Calculated properties

1. wurtzite-stannite copper cadmium tin sulfide: r2SCAN meta-GGA energy above the convex hull 9 meV atom⁻¹, cohesive energy 3.52 eV atom⁻¹, volumetric mass density 4.76 g/cm3, E_form (SOC) -0.523 eV atom⁻¹; vs experiment: Cu2CdSnS4 (tetragonal, I-42m): density = 4.766 g/cm³ (X-ray density)
2. Co2O3 (cobalt(III) oxide) [R-3]: r²SCAN+U energy above the convex hull 114 meV atom⁻¹, volumetric mass density 6.08 g/cm3; vs experiment: Co2O3 (phase not stated): density = 5.2 g/cm³
3. V3SBr6Cl [Cm]: r²SCAN+U+rVV10 energy above the convex hull 32 meV atom⁻¹, volumetric mass density 4.24 g/cm3
4. TiCs2IBr5 [I4mm]: r²SCAN+rVV10 energy above the convex hull 6 meV atom⁻¹, cohesive energy 3.39 eV atom⁻¹, volumetric mass density 4.45 g/cm3, E_form (SOC) -1.683 eV atom⁻¹
5. BaScSe2F [P4/mmm]: r2SCAN meta-GGA energy above the convex hull 4 meV atom⁻¹, cohesive energy 5.17 eV atom⁻¹, volumetric mass density 4.99 g/cm3
6. TiCuKS3 [P21/m]: r2SCAN meta-GGA energy above the convex hull 0.0 meV atom⁻¹, cohesive energy 4.35 eV atom⁻¹, volumetric mass density 3.30 g/cm3
7. Sm3SbO7 [Cmcm]: r2SCAN meta-GGA (remark: 4f levels left out) energy above the convex hull 0.0 meV atom⁻¹, volumetric mass density 7.36 g/cm3, E_form (SOC) -3.164 eV atom⁻¹
8. MoO2 [R3m]: r²SCAN+U+rVV10 energy above the convex hull 299 meV atom⁻¹, volumetric mass density 6.33 g/cm3; vs experiment: MoO2 (monoclinic, P21/c): density = 6.34 g/cm³
9. PuYO4 [P4/mmm]: r²SCAN+U energy above the convex hull 41 meV atom⁻¹, volumetric mass density 8.78 g/cm3
10. CrIn2Br8 [C2/m]: r²SCAN+U+rVV10 energy above the convex hull 79 meV atom⁻¹, volumetric mass density 4.28 g/cm3
11. Al2(SeO4)3 (aluminum selenate) [R-3]: r2SCAN meta-GGA energy above the convex hull 0.0 meV atom⁻¹, cohesive energy 4.29 eV atom⁻¹, volumetric mass density 3.61 g/cm3; vs experiment: density = 3.56 g/cm³ (rhombohedral, powder)
12. SnRb2SeS2 [C2/m]: r²SCAN+rVV10 energy above the convex hull 0.0 meV atom⁻¹, cohesive energy 3.43 eV atom⁻¹, volumetric mass density 3.60 g/cm3, E_form (SOC) -1.101 eV atom⁻¹
13. MnLiCsCl6 [P312]: r²SCAN+U+rVV10 energy above the convex hull 72 meV atom⁻¹, volumetric mass density 2.59 g/cm3
14. LiH2PO2 (lithium hypophosphite) [C2/m]: r²SCAN+rVV10 energy above the convex hull 55 meV atom⁻¹, cohesive energy 4.08 eV atom⁻¹, volumetric mass density 1.64 g/cm3
15. ordered BiOI0.25Cl0.75 [P4mm]: r²SCAN+rVV10 energy above the convex hull 7 meV atom⁻¹, cohesive energy 3.64 eV atom⁻¹, volumetric mass density 7.82 g/cm3, E_form (SOC) -1.238 eV atom⁻¹
16. Tl5LaPo4 [C2/m]: r²SCAN+rVV10 energy above the convex hull 65 meV atom⁻¹, cohesive energy 3.11 eV atom⁻¹, volumetric mass density 8.56 g/cm3, E_form (SOC) -0.448 eV atom⁻¹
17. Ag2CeTl2S4 [C2/m]: r²SCAN+rVV10 energy above the convex hull 0.0 meV atom⁻¹, cohesive energy 3.98 eV atom⁻¹, volumetric mass density 6.85 g/cm3, E_form (SOC) -0.866 eV atom⁻¹
18. Al2CS [P-4m2]: r2SCAN meta-GGA energy above the convex hull 48 meV atom⁻¹, cohesive energy 5.11 eV atom⁻¹, volumetric mass density 2.68 g/cm3
19. W3ZnK4O12 [P-1]: r2SCAN meta-GGA energy above the convex hull 7 meV atom⁻¹, cohesive energy 5.45 eV atom⁻¹, volumetric mass density 4.53 g/cm3, E_form (SOC) -2.297 eV atom⁻¹
20. Co4Ag3YO12 [Im-3]: r²SCAN+U energy above the convex hull 35 meV atom⁻¹, volumetric mass density 7.24 g/cm3
21. SmNdRb2S4 [P2/m]: r²SCAN+rVV10 (remark: 4f levels left out) energy above the convex hull 1 meV atom⁻¹, volumetric mass density 4.31 g/cm3
22. VLiCsCl6 [P312]: r²SCAN+U+rVV10 energy above the convex hull 61 meV atom⁻¹, volumetric mass density 2.54 g/cm3
23. W2Hg2O7 [P2/c]: r2SCAN meta-GGA energy above the convex hull 0.0 meV atom⁻¹, cohesive energy 5.13 eV atom⁻¹, volumetric mass density 8.78 g/cm3, E_form (SOC) -1.779 eV atom⁻¹
24. Rb3TlF6 [I4/mmm]: r2SCAN meta-GGA energy above the convex hull 103 meV atom⁻¹, cohesive energy 3.51 eV atom⁻¹, volumetric mass density 4.21 g/cm3, E_form (SOC) -2.538 eV atom⁻¹